trigonal PtS₂ (P3̄m1, no. 164) (at the lattice parameters of NiS₂) was studied in HSE06+D3(BJ), where its calculated band-gap energy equals 0.5 eV. Measurements on unstrained PtS2 (phase not stated) find a band gap of 1.03 eV (indirect).
Within r2SCAN+rVV10, hexagonal WSe₂ (P6̄m2, no. 187) is found to have a calculated band-gap energy of 1.2 eV. In experiments on WSe2 (2H), the band gap is 1.2 eV (bulk).